First-principles data

[HSE06+SOC] BiInS₂ (space group #12): intrinsic thermopower along the third most conductive direction at 300 K = -9 uV/K, intrinsic thermopower along the third most conductive direction at 600 K = -33 uV/K, intrinsic thermopower along the third most conductive direction at 900 K = -83 uV/K
[optB88-vdW] AgPd₂Zn (space group #123), input structure in space group P4/mmm: frequency of the lowest Γ-point optical mode (negative values denote imaginary frequencies) = 102.0 cm⁻¹
[TM] HfNbSn (space group Fmm2): calculated band gap = 0.00 eV
[r2SCAN+rVV10 with HSE06 band edges] Cu₃TaTe₄(110) with a NiFe₂O₄(100) [spinel (110)] overlayer: valence band offset (NiFe₂O₄ relative to Cu₃TaTe₄) = -1.21 eV, conduction band offset (NiFe₂O₄ relative to Cu₃TaTe₄) = -0.33 eV